| compound | symmetry | method | result |
|---|---|---|---|
| AlNi2Pt2Co4Si3 | #42 | DFT (r2SCAN) | unit cell volume (48 atoms) 627.1 Å³; volume per atom 13.07 Å³ |
| Cd2Mg4Te3S3 | #1 | PET-OMAD-S+D3(BJ) (machine-learned potential) | conventional cell volume 324.3 Å³; number of formula units Z 1 |
| Cs2AgNbS4 | Fddd | DFT (r2SCAN) | volume of the conventional unit cell 2124 Å³; number of atoms in the cell 64 |
| V9MoW | Cm | DFT (PBEsol) | unit cell volume 296.5 Å³; number of atoms in the cell 22 |